First-principles data

Calculations on Ca4In3 (R-3) with r2SCAN meta-GGA yield a color coordinate L* of 82, a CIELAB a* (+ red, − green) of 0.00, a b* of 5 and a CIELAB chroma of 5.

Calculations on Cu2Se3 (Fdd2) with r2SCAN meta-GGA yield a color coordinate L* of 70, a CIELAB a* (+ red, − green) of 3, a b* of 0.00 and a CIELAB chroma of 3.